Sr2LaBiO6 (space group P21/c) by a learned potential, on slabs that it relaxed and DFT didn't -> mean surface energy of the equilibrium shape, from slabs that a learned potential relaxed and DFT didn't 1.11 J/m², share of the equilibrium shape on its main form of face, from slabs that a learned potential relaxed and DFT didn't 27 %, flatness of the equilibrium shape, from slabs that a learned potential relaxed and DFT didn't 1.04, elongation of the equilibrium shape, from slabs that a learned potential relaxed and DFT didn't 1.02, sphericity of the equilibrium shape, from slabs that a learned potential relaxed and DFT didn't 0.94
ordered Sr₀.₅Ca₀.₅YCoRuSi₂ (space group P222₁, No. 17) by a learned potential, on slabs that it relaxed and DFT didn't -> mean surface energy of the equilibrium shape, from slabs that a learned potential relaxed and DFT didn't 0.91 J/m², share of the equilibrium shape on its main form of face, from slabs that a learned potential relaxed and DFT didn't 61 %, flatness of the equilibrium shape, from slabs that a learned potential relaxed and DFT didn't 3.31, elongation of the equilibrium shape, from slabs that a learned potential relaxed and DFT didn't 1.01, sphericity of the equilibrium shape, from slabs that a learned potential relaxed and DFT didn't 0.73